First-principles data

NScZr2 [P-3m1], point defect He_i | r2SCAN | He binding energy (one added atom) -1.75 eV | relaxation volume of one He interstitial 2.7 Å³ | Δμ_tot of the cell upon incorporation of a single He atom 0.41 μB